{"compound": "Al10Si2O19", "space_group": "Cmc2_1, No. 36", "method": "HSE06", "unit cell volume (124 atoms) [Å³]": 1334}
{"compound": "WGe2", "space_group": "P6222", "method": "LAK", "volume of the conventional unit cell [Å³]": 138.1, "number of formula units Z": 3}
{"compound": "ZrIrZn", "space_group": "Cmcm", "method": "r2SCAN", "unit cell volume [Å³]": 204.5, "number of formula units Z": 4}
{"compound": "Sn2S3Se", "space_group": "P-1, No. 2", "method": "rev-vdW-DF2", "remark": "doubtful: it relaxed to a cell whose proportions differ from the given one's by over 8%", "cell volume [Å³]": 286.7, "number of atoms in the cell": 12}
{"compound": "YCuSeS", "space_group": "Pnma, No. 62", "method": "r2SCAN", "cell volume [Å³]": 353.9, "number of formula units Z": 4, "volume per atom [Å³]": 22.12}
{"compound": "GaAlP2", "space_group": "Pmc2_1, No. 26", "method": "MACE-MPA-0 (machine-learned potential)", "unit cell volume [Å³]": 167.4, "number of formula units Z": 2}
{"compound": "AgAuCuSbTe4", "space_group": "P222", "method": "PBEsol", "cell volume [Å³]": 205.8, "number of atoms in the cell": 8, "volume per atom [Å³]": 25.72}
{"compound": "C2N2", "space_group": "Pbca, No. 61", "method": "r2SCAN+D3(BJ)", "unit-cell volume (Z = 4) [Å³]": 254.5, "volume per atom [Å³]": 15.91}
{"compound": "HfMo2Be9", "space_group": "R-3m, No. 166", "method": "r2SCAN", "cell volume (hexagonal axes, Z = 3) [Å³]": 365.8}
{"compound": "LuTe2S", "space_group": "Cmcm, No. 63", "method": "r2SCAN+rVV10", "volume of the unit cell [Å³]": 416.3, "number of formula units Z": 4}
{"compound": "Nb6FeAs2", "space_group": "P-62m, No. 189", "method": "r2SCAN", "cell volume (Z = 1) [Å³]": 148.7}
{"compound": "AgCrSe2", "space_group": "R3m, No. 160", "method": "r2SCAN+rVV10", "unit cell volume (hexagonal axes, Z = 3) [Å³]": 250.0}
{"compound": "Au3Zn", "space_group": "P-6m2, No. 187", "method": "PBEsol", "unit-cell volume (Z = 1) [Å³]": 65.21}
{"compound": "Zr7SiO16", "space_group": "P1, No. 1", "method": "r2SCAN", "conventional cell volume (48 atoms) [Å³]": 549.1}
{"compound": "CdZn3Te4", "space_group": "Pmm2", "method": "PET-OMat-S+D3(BJ) (machine-learned potential)", "unit cell volume [Å³]": 237.5, "number of atoms in the cell": 8, "volume per atom [Å³]": 29.68}
{"compound": "Re3S5Te", "space_group": "Cm, No. 8", "method": "rVV10", "volume of the conventional unit cell (Z = 2) [Å³]": 349.9}